Computed values

r²SCAN+rVV10 predicts that the (10-1) surface of C18H10Cl8CuF4N2S2 (space group P-1) (ending in H over Cl) has an isotropic part of the surface stress tensor (positive for tension) of 0.0 N/m.

r²SCAN+rVV10 predicts that the (110) surface of Ba3LaTe4 (space group Cmmm) (ending in half a plane of Ba over 2 Te) has an isotropic part of the surface stress tensor (positive for tension) of 0.1 N/m.